ZrSb in No. 63 was studied in r2SCAN, where its total magnetic moment per atom equals 0.06 μB/atom. Hf3B in No. 63 was studied in r2SCAN, where its total magnetic moment per atom equals 0.00 μB/atom.